Computed values

ordered SnSe0.25Te0.75 [P2/c, No. 13], neutral Te_Se, supercell size: 32 atoms, reference: pure elements; vdW-DF-cx (remark: doubtful: it includes the strain energy of another functional's geometry); defect formation enthalpy ΔHf 0.4 eV